First-principles data

Crystal, Space group, Theory, Result
Y5MgAl4, P4/mmm, r2SCAN meta-GGA, minimum Y–Al interatomic distance 3.12 Å; minimum Y–Mg interatomic distance 3.25 Å
Cs2Ru2OF10, P2/c, r2SCAN meta-GGA, minimum Ru–O interatomic distance 1.84 Å; minimum Ru–F interatomic distance 1.88 Å; minimum Cs–F interatomic distance 2.98 Å
Li6Gd2UN6, P-31m, r2SCAN meta-GGA, minimum Li–N interatomic distance 2.07 Å; minimum U–N interatomic distance 2.23 Å; minimum Gd–N interatomic distance 2.44 Å
RhVSe4, Cm, r²SCAN+rVV10, minimum V–Se interatomic distance 2.32 Å; minimum Rh–Se interatomic distance 2.46 Å
Mg2TiO4, Pbam, r2SCAN meta-GGA, minimum Ti–O interatomic distance 1.96 Å; minimum Mg–O interatomic distance 2.02 Å
PbCe4S8, C2/m, r²SCAN+rVV10, minimum Ce–S interatomic distance 2.71 Å; minimum Pb–S interatomic distance 2.94 Å
AuZn3, Pmmn, r2SCAN meta-GGA, first-neighbor distance r(Zn–Zn) 2.72 Å; minimum Au–Zn interatomic distance 2.73 Å
Zr2FePtBi2, I-42d, r2SCAN meta-GGA, minimum Fe–Bi interatomic distance 2.68 Å; minimum Zr–Fe interatomic distance 2.73 Å; minimum Zr–Pt interatomic distance 2.77 Å